Calculated properties

With r²SCAN, we obtain for rhombohedral LaNi$_4$Sb$_2$ (space group R-3m) a unit-cell volume (hexagonal axes, Z = 3) of 368.8 Å³.
Calculations on Pb2BeS3 (space group Immm) with PBEsol yield a unit-cell volume (Z = 2) of 250.0 Å³.
With MACE-MPA-0 (machine-learned potential), we obtain for tetragonal B$_8$As$_3$PSb$_4$ (space group I-4m2) a unit cell volume (Z = 2) of 503.9 Å³.
With HSE06, we obtain for hexagonal Ta$_2$ZrN$_3$ (space group P6$_3$/mmc) a volume of the unit cell (12 atoms) of 133.7 Å³.
With r²SCAN, we obtain for tetragonal CdZn$_4$Se$_5$ (space group I-4) a unit cell volume of 476.6 Å³ and a number of formula units Z of 2.
With SevenNet-0 (machine-learned potential), we obtain for orthorhombic InCuO (space group Cmme) (remark: doubtful: it relaxed to a cell whose proportions differ from the given one's by over 8%) a unit cell volume of 210.9 Å³, a number of atoms in the cell of 12 and a volume per atom of 17.57 Å³.
With PET-OMat-S (machine-learned potential), we obtain for tetragonal ScNbGe$_4$ (space group I422) a unit cell volume of 231.3 Å³ and a number of atoms in the cell of 12.
Calculations on tetragonal MgAgZn$_2$ (space group P4/mmm) with HSE06 yield a unit cell volume of 67.26 Å³ and a number of atoms in the cell of 4.